{"compound": "KTmS₂", "space_group": "R-3m", "method": "PBEsol+SOC", "remark": "other calculations of this phase find no net moment", "total spin moment per formula unit [μB]": 1.76}
{"compound": "Cs₂CdI₄", "space_group": "I-42m", "method": "HSEsol", "total spin moment per formula unit [μB]": 0.00}